First-principles data

According to r2SCAN+U, orthorhombic cupric oxide (CuO) (Cccm, orthorhombic) has a lead of the best altermagnetic order over the best other of 6.3 meV per magnetic atom.